Calculated properties

tetragonal Zr₃Pt₄Sb₄ (I-42m)
functional: r2SCAN+D3(BJ)
unit-cell volume: 503.1 Å³
number of atoms in the cell: 22

MnP-type IrSi (Pnma)
functional: DFT (PBEsol)
volume of the conventional unit cell (8 atoms): 111.8 Å³

K3BBi2 (C2/c)
functional: PET-MAD-S 1.6 (machine-learned potential)
conventional cell volume: 932.4 Å³
number of atoms in the cell: 24

orthorhombic SrZnOTe (Cmc2₁)
functional: hybrid DFT (HSE06)
unit cell volume: 381.8 Å³
number of formula units Z: 4
volume per atom: 23.86 Å³

orthorhombic Ag₇Zn₂Ga₂ (Imm2)
functional: PET-OMAD-S (machine-learned potential)
remark: doubtful: it relaxed to a cell whose proportions differ from the given one's by over 8%
unit cell volume (22 atoms): 358.0 Å³
volume per atom: 16.27 Å³

Ag (I4/mmm)
functional: EAM (force field)
volume of the conventional unit cell (2 atoms): 34.41 Å³

alpha-Ta2C (P-3m1)
functional: BEEF-vdW
volume of the conventional unit cell: 41.87 Å³
number of atoms in the cell: 3
volume per atom: 13.96 Å³

hexagonal Rb₃WO₄F (P6₃mc)
functional: DFT (r2SCAN)
cell volume V (Z = 2): 376.2 Å³
volume per atom: 20.90 Å³